Computed values

amorphous Ga15Sb10Te75
functional: HSE06
remark: a learned potential made the glass
calculated bandgap energy with band tails omitted: 1.268 eV

As–Se glass (32 at.% As and 68 at.% Se)
functional: HSE06
remark: a learned potential made the glass
calculated bandgap energy with band tails omitted: 2.162 eV